{"formula": "RuSbO4", "sg": "I41md", "xc": "r2SCAN and HSE06", "remark": "signs depend on the cell's orientation", "piezoelectric charge coefficient d15 [pC/N]": -1.2, "piezoelectric charge coefficient d31 [pC/N]": -0.3, "piezoelectric charge coefficient d33 [pC/N]": 0.4}
{"formula": "Ba₅Ru₂O₁₀", "sg": "#20", "xc": "r2SCAN and HSE06", "remark": "signs depend on the cell's orientation", "piezoelectric charge coefficient d14 [pC/N]": -2.9, "piezoelectric charge coefficient d25 [pC/N]": 0.1, "piezoelectric charge coefficient d36 [pC/N]": -2.6}
{"formula": "AgIn₄AlSe₈", "sg": "#111", "xc": "r2SCAN+rVV10 and r2SCAN", "remark": "signs depend on the cell's orientation", "piezoelectric charge coefficient d14 [pC/N]": -11.9, "piezoelectric charge coefficient d36 [pC/N]": -11.6}
{"formula": "Sr₄SbPO", "sg": "#107", "xc": "r2SCAN+rVV10 and r2SCAN", "remark": "signs depend on the cell's orientation", "piezoelectric charge coefficient d15 [pC/N]": -2.3, "piezoelectric charge coefficient d31 [pC/N]": -2.6, "piezoelectric charge coefficient d33 [pC/N]": 9.3}
{"formula": "MgMn₂Ge₄O₁₂", "sg": "#5", "xc": "r2SCAN+U and HSE06", "remark": "signs depend on the cell's orientation", "piezoelectric charge coefficient d34 [pC/N]": -1.0, "piezoelectric charge coefficient d36 [pC/N]": -6.6}
{"formula": "In₂TeSe", "sg": "#187", "xc": "r2SCAN+rVV10 and r2SCAN", "remark": "signs depend on the cell's orientation", "piezoelectric charge coefficient d22 [pC/N]": 0.4}
{"formula": "Zn₂InTaN₄", "sg": "#31", "xc": "r2SCAN", "remark": "signs depend on the cell's orientation", "piezoelectric charge coefficient d15 [pC/N]": -3.0, "piezoelectric charge coefficient d24 [pC/N]": -5.4, "piezoelectric charge coefficient d31 [pC/N]": -2.5, "piezoelectric charge coefficient d32 [pC/N]": -2.6, "piezoelectric charge coefficient d33 [pC/N]": 5.6}
{"formula": "BaCu₂F₈", "sg": "#5", "xc": "r2SCAN", "remark": "signs depend on the cell's orientation", "piezoelectric charge coefficient d14 [pC/N]": -1.0, "piezoelectric charge coefficient d16 [pC/N]": -0.8, "piezoelectric charge coefficient d21 [pC/N]": 3.9, "piezoelectric charge coefficient d22 [pC/N]": 12.6, "piezoelectric charge coefficient d23 [pC/N]": -7.6, "piezoelectric charge coefficient d25 [pC/N]": -2.1}
{"formula": "Zn₂AuGaTe₄", "sg": "#121", "xc": "r2SCAN+rVV10 and r2SCAN", "remark": "signs depend on the cell's orientation", "piezoelectric charge coefficient d14 [pC/N]": -0.3, "piezoelectric charge coefficient d36 [pC/N]": -2.3}
{"formula": "KTbGeS₄", "sg": "#4", "xc": "r2SCAN+rVV10 and r2SCAN", "remark": "signs depend on the cell's orientation", "piezoelectric charge coefficient d34 [pC/N]": -5.7, "piezoelectric charge coefficient d36 [pC/N]": 1.7}
{"formula": "Ta3AsP6O24", "sg": "R3", "xc": "r2SCAN", "remark": "signs depend on the cell's orientation", "piezoelectric charge coefficient d11 [pC/N]": -9.1, "piezoelectric charge coefficient d14 [pC/N]": 1.1, "piezoelectric charge coefficient d15 [pC/N]": -1.1, "piezoelectric charge coefficient d22 [pC/N]": -7.8, "piezoelectric charge coefficient d31 [pC/N]": -2.1, "piezoelectric charge coefficient d33 [pC/N]": 4.4}
{"formula": "TiFeRhAl", "sg": "F-43m", "xc": "r2SCAN", "remark": "signs depend on the cell's orientation", "piezoelectric charge coefficient d14 [pC/N]": -5.7}